Calculations on BrKS6 (P-1) with r2SCAN+rVV10 yield an exfoliation energy per unit area of 10.7 meV Å⁻², an E_exf per atom of 26 meV per atom, an exfoliation energy relative to a lower-energy bulk stacking of 13.9 meV Å⁻² and a monolayer ionization energy of 6.05 eV.
Calculations on TaTe5 (Cmcm) with r2SCAN+rVV10 yield an exfoliation energy per unit area of 18.1 meV Å⁻² and an exfoliation energy excluding the vdW contribution of 3.43 meV Å⁻².
With vdW-DF-cx, we obtain for ISeTa (C2/m) an exfoliation energy per unit area of 21.7 meV Å⁻².
With vdW-DF3-opt2, we obtain for Ta2Te (P4/nmm) an exfoliation energy per unit area of 32.3 meV Å⁻².
Calculations on CrPS4 (C2/m) with r2SCAN+rVV10 yield an exfoliation energy per unit area of 19.1 meV Å⁻², an E_exf per atom of 61 meV per atom, an exfoliation energy relative to a lower-energy bulk stacking of 19.4 meV Å⁻² and a monolayer ionization energy of 5.88 eV.